First-principles data

| formula | space group | theory | interband ε2 at 0.5 eV | interband ε2 at 0.75 eV | interband ε2 at 1 eV | interband ε2 at 1.25 eV | interband ε2 at 1.5 eV | interband ε2 at 2 eV |
|---|---|---|---|---|---|---|---|---|
| Sr2AgGa4Sn3 | P-4m2 | r2SCAN | 74 | 30 | 26 | 26 | 35 | 22 |